First-principles data

Mo3Ni (space group Pm-3m) was studied in EAM (force field) (remark: without LO-TO splitting), where its highest optical phonon frequency at Γ equals 199 1/cm.

Within r²SCAN+D3(BJ), a sheet of In2TeSe (space group R3m) (2 layers) is found to have an energy of cleavage of 0.26 J/m².

Within GGA-PBEsol, cubic Al3Ag (space group Pm-3m, cubic) is found to have a density of states N(E) averaged over approximately E_F ± 0.2 eV of 0.341 states/eV per atom, a G_H of 23.55 GPa, a Young's modulus E in the Hill approximation of 65.05 GPa, a C11 of 152.9 GPa, a C12 of 60.32 GPa and a C44 of 14.44 GPa.

tetragonal yttrium oxyselenide (Y2O2Se) (space group I4/mmm, tetragonal) was studied in r²SCAN (remark: without LO-TO splitting), where its highest optical phonon frequency at Γ equals 553 1/cm.

tetragonal Pd6GdK (space group P4/mmm, tetragonal) was studied in r²SCAN, where its density equals 9.73 g/cc, its cohesive energy E_c equals 3.98 eV per atom and its N(E_F) equals 0.65 per eV per atom.

tetragonal V2OSe2 (space group I4/mmm, tetragonal) was studied in HSE, where its computed band gap E_g equals 0.64 eV.

Within r²SCAN+rVV10, Mg6Cu16Si7 (space group Fm-3m) is found to have a density of 5.86 g/cc, an energy above the lowest-energy combination of other phases of -14 meV atom⁻¹, a cohesive energy E_c of 4.01 eV per atom and a N(E_F) of 0.19 per eV per atom. When it is measured, the density is 5.57 g/cm³ (Th6Mn23 type).

tetragonal HgCu2SiS4 (space group I-4, tetragonal) was studied in r²SCAN, where its density equals 5.21 g/cc and its cohesive energy E_c equals 3.55 eV per atom. When HgCu2SiS4 (wurtz-stannite, Pmn21) is measured, the density is 5.218 g/cm³ (300 K, X-ray).

orthorhombic TiTl2O3 (space group Cmcm, orthorhombic) was studied in r²SCAN, where its electron band mass equals 0.40 mₑ.

Within GGA-PBEsol, tetragonal SnGeSi4 (space group I-4m2, tetragonal) is found to have a wavenumber of the lowest-lying optical phonon at the Brillouin zone centre (negative if imaginary) of 75.88 1/cm, a mean phonon thermal conductivity κ_ph at a temperature of 300 K of 29.70 W/(m·K), a lattice contribution to the thermal conductivity normal to the c axis at 300 K of 36.12 W/(m·K) and an isotropic average of the lattice thermal conductivity tensor at 300 K in the absence of isotopic disorder of 33.35 W/(m·K).

tetragonal MnRb3F7 (space group P4/mbm, tetragonal) was studied in r²SCAN+U (remark: the magnetic order is undecided), where its maximum local magnetic moment equals 2.50 μB, its magnetization equals 0.19 T and its energy gain of the FM state over the most stable alternative spin configuration equals 0.0 meV per magnetic atom.

Within GGA-PBE, tetragonal Be2Co2Ce (space group I4/mmm, tetragonal) is found to have a bulk modulus B_0 of 117 GPa.

Within r²SCAN, orthorhombic Ta2CaS4 (space group Pnnm, orthorhombic) is found to have a density of 6.35 g/cc, an energy above the lowest-energy combination of other phases of 27 meV atom⁻¹ and a cohesive energy E_c of 5.84 eV per atom.

Within r²SCAN+rVV10, rhombohedral AcBN2 (space group R-3c, rhombohedral) is found to have a density of 7.82 g/cc, an energy above the lowest-energy combination of other phases of 43 meV atom⁻¹ and a cohesive energy E_c of 6.44 eV per atom.

tetragonal Au2CoTi2 (space group I4/mmm, tetragonal) was studied in r²SCAN, where its maximum local magnetic moment equals 1.76 μB, its magnetization equals 0.00 T, its abs(P(E_F)) equals 0.0 % and its energy gain of the FM state over the most stable alternative spin configuration equals -7 meV per magnetic atom.

Within DFT-LDA, a 2D sheet of rhombohedral cadmium dichloride (CdCl2) (space group R-3m, rhombohedral) (4 ML) is found to have a surface electron affinity (EA) of 4.83 eV.